Calculated properties

Calculations on the Rh-Pd-In compound RhPd₃In₄ (space group #123) with DFT-r2SCAN yield an In 5p orbital occupancy per atom of 2.1 and a centre of gravity of the occupied In 5p states with respect to the Fermi energy of -4.02 eV.

Calculations on the Sc-Pt-Zn compound ScPt₂Zn₃ (space group #191) with DFT-r2SCAN yield a Sc 3d orbital occupancy per atom of 1.9, a centre of gravity of the occupied Sc 3d states with respect to the Fermi energy of -2.04 eV, a Pt 5d orbital occupancy per atom of 9.2, a centre of gravity of the occupied Pt 5d states with respect to the Fermi energy of -3.50 eV, a Zn 3d orbital occupancy per atom of 10 and a centre of gravity of the occupied Zn 3d states with respect to the Fermi energy of -7.60 eV.

Calculations on the Y-Sc-Ga compound YSc₅Ga₆ (space group #71) with DFT-r2SCAN yield an Y 4d orbital occupancy per atom of 2.3, a centre of gravity of the occupied Y 4d states with respect to the Fermi energy of -2.56 eV, a Sc 3d orbital occupancy per atom of 1.9, a centre of gravity of the occupied Sc 3d states with respect to the Fermi energy of -1.99 eV, a Ga 4s orbital occupancy per atom of 1.2 and a centre of gravity of the occupied Ga 4s states with respect to the Fermi energy of -6.77 eV.

Calculations on MoRh6Ir2 (space group C2/m) with DFT-r2SCAN yield a Mo 4d orbital occupancy per atom of 5.1, a centre of gravity of the occupied Mo 4d states with respect to the Fermi energy of -3.37 eV, a Rh 4d orbital occupancy per atom of 8.1, a centre of gravity of the occupied Rh 4d states with respect to the Fermi energy of -3.16 eV, an Ir 5d orbital occupancy per atom of 7.8 and a centre of gravity of the occupied Ir 5d states with respect to the Fermi energy of -3.58 eV.

Calculations on FrTaTeO₆ (space group #149) with DFT-r2SCAN yield a Ta 5d orbital occupancy per atom of 2.3, a centroid of the occupied Ta 5d PDOS (E_VBM = 0) of -3.34 eV, a Te 5s orbital occupancy per atom of 0.7, a centroid of the occupied Te 5s PDOS (E_VBM = 0) of -8.91 eV, a Te 5p orbital occupancy per atom of 1.2 and a centroid of the occupied Te 5p PDOS (E_VBM = 0) of -5.07 eV.

Calculations on C7H9Cl3GaN (space group P-1) with r2SCAN+rVV10 yield a Ga 4p orbital occupancy per atom of 0.9, a centroid of the occupied Ga 4p PDOS (E_VBM = 0) of -2.81 eV, a C 2p orbital occupancy per atom of 2.9, a centroid of the occupied C 2p PDOS (E_VBM = 0) of -4.14 eV, a Cl 3p orbital occupancy per atom of 5.4 and a centroid of the occupied Cl 3p PDOS (E_VBM = 0) of -1.49 eV.

Calculations on K4MnRu4(CO3)8·8H2O (space group P-1) with r2SCAN+U+rVV10 yield a H 1s orbital occupancy per atom of 0.4, a centroid of the occupied H 1s PDOS (E_VBM = 0) of -8.43 eV, a C 2p orbital occupancy per atom of 1.4, a centroid of the occupied C 2p PDOS (E_VBM = 0) of -7.64 eV, an O 2p orbital occupancy per atom of 4.8 and a centroid of the occupied O 2p PDOS (E_VBM = 0) of -5.11 eV.

Calculations on the Ni-Rh-Ir compound Ni₂Rh₃Ir₂ (space group #2) with DFT-r2SCAN yield a Ni 3d orbital occupancy per atom of 8.7, a centre of gravity of the occupied Ni 3d states with respect to the Fermi energy of -2.04 eV, a Rh 4d orbital occupancy per atom of 8.2, a centre of gravity of the occupied Rh 4d states with respect to the Fermi energy of -3.25 eV, an Ir 5d orbital occupancy per atom of 7.8 and a centre of gravity of the occupied Ir 5d states with respect to the Fermi energy of -3.84 eV.

Calculations on RhPd2Ga8 (space group C2/m) with DFT-r2SCAN yield a Ga 4p orbital occupancy per atom of 2.0 and a centre of gravity of the occupied Ga 4p states with respect to the Fermi energy of -4.16 eV.

Calculations on Gd₃ONTe₂ (space group #62) with DFT-r2SCAN yield a N 2p orbital occupancy per atom of 4.0, a centroid of the occupied N 2p PDOS (E_VBM = 0) of -1.88 eV, a Te 5s orbital occupancy per atom of 1.7, a centroid of the occupied Te 5s PDOS (E_VBM = 0) of -10.46 eV, a Te 5p orbital occupancy per atom of 4.6 and a centroid of the occupied Te 5p PDOS (E_VBM = 0) of -1.98 eV.

Calculations on Mn₂Fe₂₁B₆ (manganese iron boride) (space group #225) with DFT-r2SCAN yield a Mn 3d orbital occupancy per atom of 5.4, a centre of gravity of the occupied Mn 3d states with respect to the Fermi energy of -3.76 eV, a Fe 3d orbital occupancy per atom of 6.7, a centre of gravity of the occupied Fe 3d states with respect to the Fermi energy of -2.77 eV, a B 2p orbital occupancy per atom of 2.9 and a centre of gravity of the occupied B 2p states with respect to the Fermi energy of -4.40 eV.

With DFT-r2SCAN, we obtain for Y₂Hf₂N₃ (yttrium hafnium nitride) (space group #12) an Y 4d orbital occupancy per atom of 1.8, a centre of gravity of the occupied Y 4d states with respect to the Fermi energy of -2.75 eV, a Hf 5d orbital occupancy per atom of 2.4, a centre of gravity of the occupied Hf 5d states with respect to the Fermi energy of -3.08 eV, a N 2p orbital occupancy per atom of 4.1 and a centre of gravity of the occupied N 2p states with respect to the Fermi energy of -4.52 eV.

Calculations on DyMn₂Ge₂ (dysprosium manganese germanide) (space group #139) with DFT-r2SCAN yield a Dy 5d orbital occupancy per atom of 2.2, a centre of gravity of the occupied Dy 5d states with respect to the Fermi energy of -2.84 eV, a Mn 3d orbital occupancy per atom of 5.6, a centre of gravity of the occupied Mn 3d states with respect to the Fermi energy of -3.10 eV, a Ge 4s orbital occupancy per atom of 1.4 and a centre of gravity of the occupied Ge 4s states with respect to the Fermi energy of -9.40 eV.

Calculations on YSe₃ (yttrium selenide) (space group #5) with r2SCAN+rVV10 yield an Y 4d orbital occupancy per atom of 1.8, a Se 4p orbital occupancy per atom of 4.4 and a centroid of the occupied Se 4p PDOS (E_VBM = 0) of -2.47 eV.

With r2SCAN+rVV10, we obtain for C14H13IN2O5 (space group Cc) a N 2p orbital occupancy per atom of 3.1, a centroid of the occupied N 2p PDOS (E_VBM = 0) of -5.07 eV, an I 5p orbital occupancy per atom of 4.8 and a centroid of the occupied I 5p PDOS (E_VBM = 0) of -1.75 eV.

Calculations on ReAlGe (space group I4mm) with DFT-r2SCAN yield a Ge 4p orbital occupancy per atom of 2.7 and a centroid of the occupied Ge 4p PDOS (E_VBM = 0) of -4.77 eV.

With DFT-r2SCAN, we obtain for Gd3OsO7 (space group Amm2) an O 2p orbital occupancy per atom of 4.9 and a centroid of the occupied O 2p PDOS (E_VBM = 0) of -3.30 eV.

With DFT-r2SCAN, we obtain for InPO₄·H₂O (space group #2) a P 3p orbital occupancy per atom of 1.0, a centroid of the occupied P 3p PDOS (E_VBM = 0) of -4.69 eV, an O 2p orbital occupancy per atom of 5.0 and a centroid of the occupied O 2p PDOS (E_VBM = 0) of -2.70 eV.

Calculations on SnTe₃O₈ (space group #206) with DFT-r2SCAN yield a Te 5p orbital occupancy per atom of 1.9, a centroid of the occupied Te 5p PDOS (E_VBM = 0) of -3.98 eV, an O 2p orbital occupancy per atom of 5.0 and a centroid of the occupied O 2p PDOS (E_VBM = 0) of -2.42 eV.

With DFT-r2SCAN, we obtain for Ba2MgZn (space group P4/mmm) a Ba 5p orbital occupancy per atom of 6.0, a centre of gravity of the occupied Ba 5p states with respect to the Fermi energy of -14.18 eV, a Zn 3d orbital occupancy per atom of 10 and a centre of gravity of the occupied Zn 3d states with respect to the Fermi energy of -7.09 eV.

With r2SCAN+rVV10, we obtain for Rb₃SbS₄ (space group #62) a Rb 4p orbital occupancy per atom of 6.0, a centroid of the occupied Rb 4p PDOS (E_VBM = 0) of -9.87 eV, a Sb 5s orbital occupancy per atom of 1.3, a centroid of the occupied Sb 5s PDOS (E_VBM = 0) of -10.16 eV, a Sb 5p orbital occupancy per atom of 2.5 and a S 3p orbital occupancy per atom of 4.9.

Calculations on In₂(O₂)F₆ (space group #69) with r2SCAN+rVV10 yield an In 5s orbital occupancy per atom of 0.4, a centroid of the occupied In 5s PDOS (E_VBM = 0) of -6.57 eV, an In 5p orbital occupancy per atom of 0.5, a centroid of the occupied In 5p PDOS (E_VBM = 0) of -4.86 eV, an O 2p orbital occupancy per atom of 3.7 and a centroid of the occupied O 2p PDOS (E_VBM = 0) of -4.49 eV.

With DFT-r2SCAN, we obtain for CeCrB₄ (cerium chromium boride) (space group #55) a Ce 5d orbital occupancy per atom of 2.4, a centre of gravity of the occupied Ce 5d states with respect to the Fermi energy of -3.94 eV, a Ce 4f orbital occupancy per atom of 1.0, a centre of gravity of the occupied Ce 4f states with respect to the Fermi energy of -1.27 eV, a Cr 3d orbital occupancy per atom of 4.9 and a centre of gravity of the occupied Cr 3d states with respect to the Fermi energy of -2.68 eV.

Calculations on Sc3Co2Al (space group P4/mmm) with DFT-r2SCAN yield a Sc 3d orbital occupancy per atom of 2.0, a centre of gravity of the occupied Sc 3d states with respect to the Fermi energy of -1.78 eV, a Co 3d orbital occupancy per atom of 7.9, a centre of gravity of the occupied Co 3d states with respect to the Fermi energy of -1.93 eV, an Al 3p orbital occupancy per atom of 2.5 and a centre of gravity of the occupied Al 3p states with respect to the Fermi energy of -2.37 eV.

With DFT-r2SCAN, we obtain for ordered ZrCu₂Ga₀.₅Al₀.₅ (space group #164) a Ga 4p orbital occupancy per atom of 2.8, a centre of gravity of the occupied Ga 4p states with respect to the Fermi energy of -3.01 eV, an Al 3p orbital occupancy per atom of 2.7 and a centre of gravity of the occupied Al 3p states with respect to the Fermi energy of -2.96 eV.

With DFT-r2SCAN, we obtain for BaInSn4 (space group Immm) a Sn 5s orbital occupancy per atom of 1.5, a centre of gravity of the occupied Sn 5s states with respect to the Fermi energy of -7.00 eV, a Sn 5p orbital occupancy per atom of 2.7 and a centre of gravity of the occupied Sn 5p states with respect to the Fermi energy of -2.61 eV.

With DFT-r2SCAN, we obtain for GdIrGe (gadolinium iridium germanide) (space group #62) a Ge 4s orbital occupancy per atom of 1.3, a centre of gravity of the occupied Ge 4s states with respect to the Fermi energy of -9.37 eV, a Ge 4p orbital occupancy per atom of 2.8 and a centre of gravity of the occupied Ge 4p states with respect to the Fermi energy of -3.55 eV.

With DFT-r2SCAN, we obtain for Ca2MgTaO6 (space group P21/c) a Ta 5d orbital occupancy per atom of 2.4, a centre of gravity of the occupied Ta 5d states with respect to the Fermi energy of -3.28 eV, an O 2p orbital occupancy per atom of 5.1 and a centre of gravity of the occupied O 2p states with respect to the Fermi energy of -1.76 eV.

Calculations on Y₂SnTe (yttrium tin telluride) (space group #141) with r2SCAN+rVV10 yield an Y 4d orbital occupancy per atom of 2.0, a centre of gravity of the occupied Y 4d states with respect to the Fermi energy of -2.39 eV, a Sn 5s orbital occupancy per atom of 1.4, a centre of gravity of the occupied Sn 5s states with respect to the Fermi energy of -7.04 eV, a Sn 5p orbital occupancy per atom of 3.3 and a centre of gravity of the occupied Sn 5p states with respect to the Fermi energy of -1.38 eV.

Calculations on KZnInSe₃ (potassium zinc indium selenide) (space group #11) with r2SCAN+rVV10 yield an In 5p orbital occupancy per atom of 1.6, a Se 4p orbital occupancy per atom of 4.9 and a centroid of the occupied Se 4p PDOS (E_VBM = 0) of -1.84 eV.

Calculations on Ta₃SI₇ (space group #156) with r2SCAN+rVV10 yield a Ta 5d orbital occupancy per atom of 4.0, a centroid of the occupied Ta 5d PDOS (E_VBM = 0) of -2.34 eV, a S 3p orbital occupancy per atom of 4.4, a centroid of the occupied S 3p PDOS (E_VBM = 0) of -3.57 eV, an I 5p orbital occupancy per atom of 5.1 and a centroid of the occupied I 5p PDOS (E_VBM = 0) of -3.11 eV.

Calculations on Fe2P5O15 (space group Pc) with r2SCAN+U yield a Fe 3d orbital occupancy per atom of 5.8, a centroid of the occupied Fe 3d PDOS (E_VBM = 0) of -5.52 eV, a P 3p orbital occupancy per atom of 1.0, a centroid of the occupied P 3p PDOS (E_VBM = 0) of -7.45 eV, an O 2p orbital occupancy per atom of 4.8 and a centroid of the occupied O 2p PDOS (E_VBM = 0) of -5.11 eV.